First-principles data

Calculations on B20 nickel monosilicide (space group P213) with GGA-PBEsol yield a volume of the unit cell (Z = 4) of 89.26 Å³ and a volume per atom of 11.16 Å³.
With PET-MAD-S 1.6 (machine-learned potential), we obtain for Cu5Ge2 (space group R-3m) a unit cell volume (hexagonal axes) of 281.2 Å³ and a number of formula units Z of 3.
With r2SCAN+rVV10, we obtain for K3Cu3Se2S (space group Cmcm) a unit cell volume (Z = 4) of 818.3 Å³.
Calculations on Zr3Ni4Si4 (space group Immm) with r²SCAN yield a volume of the conventional unit cell (22 atoms) of 311.3 Å³.
With optB88-vdW, we obtain for K2NaRhF6 (space group Fm-3m) a volume of the conventional unit cell of 584.3 Å³ and a number of atoms in the cell of 40.
With r2SCAN+rVV10, we obtain for FeNiP4 (space group P2/m) a cell volume (6 atoms) of 78.96 Å³.
Calculations on PbCdSSe (space group R3m) with PET-OMAD-S (machine-learned potential) yield a cell volume (hexagonal axes) of 286.2 Å³ and a number of atoms in the cell of 12.
With PET-OMat-S (machine-learned potential), we obtain for BiAlO3 (space group R3m) a cell volume (hexagonal axes, 15 atoms) of 172.5 Å³.